Calculated properties

monoclinic Pd$_{8}$Ge$_{2}$As (space group C2/m) by r2SCAN => reflectance (450 nm) 47 %, reflectance (550 nm) 55 %, reflectance (633 nm) 54 %, reflectance (650 nm) 54 %
trigonal Mg$_{7}$PtGe$_{2}$ (space group P3m1) by r2SCAN => reflectance (450 nm) 56 %, reflectance (550 nm) 51 %, reflectance (633 nm) 42 %, reflectance (650 nm) 42 %
orthorhombic Y$_{5}$W$_{2}$C$_{7}$ (space group Cmmm) by r2SCAN => reflectance (450 nm) 42 %, reflectance (550 nm) 42 %, reflectance (633 nm) 39 %, reflectance (650 nm) 39 %
orthorhombic Hf$_{3}$Rh$_{5}$ (space group Pbam) by r2SCAN => reflectance (450 nm) 47 %, reflectance (550 nm) 51 %, reflectance (633 nm) 56 %, reflectance (650 nm) 55 %